Calculated properties

compound & space group & case & method & remark & result \\
\hline
TaSbO4 & Pnna & - & r²SCAN & - & bulk modulus B$_0$ 101 GPa \\
Rb$_3$KCe$_2$Se$_6$ & C2/m, #12 & - & r²SCAN+rVV10 & - & effective mass of holes in the b direction 0.86 m_e; m*$_h$,∥c 3.1 m_e \\
crystalline HfN deposited on amorphous HfO$_2$, interfacial oxygen 4.5 nm⁻² & - & - & r²SCAN with HSE06 band edges & a learned potential made the glass; doubtful & E$_F$ − E$_v$ at the interface 4.08 eV \\
Ca2Mg3Ir & P63/mmc & - & r²SCAN & - & 3d-projected local density of states at the Fermi level per eV per calcium atom 0.68; 5d-projected local density of states at the Fermi level per eV per iridium atom 0.68 \\
Li$_2$CdSn & F$\bar{4}$3m, #216 & - & r²SCAN & - & cadmium 4d occupation number per atom 10; mean energy of the filled cadmium 4d states measured from the Fermi level -10.10 eV; tin 5s occupation number per atom 1.6; mean energy of the filled tin 5s states measured from the Fermi level -8.21 eV; tin 5p occupation number per atom 4.2; mean energy of the filled tin 5p states measured from the Fermi level -3.09 eV \\
Ti$_3$AlC$_4$ & Pm$\bar{3}$m, #221 & - & r²SCAN & metallic, and in good metals electrons carry most of the heat & electronic heat conductivity λ$_e$ at 300 K by the Wiedemann–Franz–Lorenz law 43 W/mK; B/G 1.59; compressional wave velocity 10.0 km s⁻¹; transverse sound velocity 5.86 km s⁻¹; mean sound speed 6.50 km s⁻¹; Debye temperature 896 K; minimum lattice thermal conductivity κ$_{min}$ 2.6 W/mK \\
Sr$_4$Ta$_2$O$_9$ & P6$_3$/m, #176 & on the lattice of Ca4Ta2O9 & GGA-PBEsol & without LO-TO splitting & highest optical phonon frequency at Γ 887 cm-1 \\
WPtAl & P4/nmm, #129 & - & EAM (force field) & - & volume per atom 16 Å3/atom \\
LaHg$_2$ & P6/mmm, #191 & - & r²SCAN & - & total spin moment (SOC included) 0.23 μB per formula unit \\
ilmenite NaBiO$_3$ & - & - & r²SCAN & - & electron effective mass for density of states calculations 0.40 m_e; m*$_{DOS}$,h 26.77 m_e; minimum energy separation to the next conduction band for states near the CBM 2.20 eV; lightest principal electron mass 0.38 m_e; heaviest principal electron mass 0.51 m_e; splitting between the spin-up and spin-down conduction band minima 0.00 eV \\
Ba$_3$Mg$_2$Ga$_2$ & Pbcm, #57 & - & r²SCAN & - & magnetization M 0.0 μB per atom \\
In3HfF7 & Cm & - & r²SCAN & - & valence-band density-of-states effective mass 3.8 m_e; effective density of states in the valence band at 300 K 1.9e+20 cm⁻³; energy separation ΔE to the next valence band 0.29 eV \\
Ti$_2$MnFe & Fm$\bar{3}$m, #225 & - & r²SCAN & - & bulk modulus B$_0$ 57 GPa \\
tetragonal YSi$_2$(001)/tetragonal SnO(001) interface & - & - & r²SCAN+rVV10 & - & shortest interatomic distance across the interface 3.09 Å; interface dipole 0.49 eV \\
Rh$_4$Zn$_2$InGa & P4/mmm, #123 & - & r²SCAN & metallic, and in good metals electrons carry most of the heat & B/G 2.23; compressional wave velocity 5.39 km s⁻¹; transverse sound velocity 2.85 km s⁻¹; mean sound speed 3.19 km s⁻¹; Debye temperature 393 K; minimum lattice thermal conductivity κ$_{min}$ 1.1 W/mK \\
tetragonal CdGeAs$_2$(110) deposited on tetragonal AlInAs$_2$(112) [zincblende (110)], lattice match 3 & - & - & r²SCAN+rVV10 with dielectric-dependent hybrid r²SCAN band edges & not checked against measurements & band offset VBM(CdGeAs$_2$) − VBM(AlInAs$_2$) 0.27 eV; band offset CBM(CdGeAs$_2$) − CBM(AlInAs$_2$) -0.86 eV \\